{"compound": "Ba3Sr2Ca7", "space_group": "P2/m, no. 10", "method": "r²SCAN", "cell volume V (Z = 1) [Å³]": 617.5}
{"compound": "SnGe2", "space_group": "Cm, no. 8", "method": "GFN1-xTB (tight binding)", "unit-cell volume [Å³]": 644.9, "number of atoms in the cell": 24}
{"compound": "Rb2Mo3O10", "space_group": "C2/c", "method": "r2SCANh", "conventional cell volume (60 atoms) [Å³]": 1054, "volume per atom [Å³]": 17.57}
{"compound": "ordered MgSn0.25Si0.25Ge0.5O3", "space_group": "P1, no. 1", "method": "rigid-ion Morse (force field)", "unit cell volume [Å³]": 224.5, "number of atoms in the cell": 20}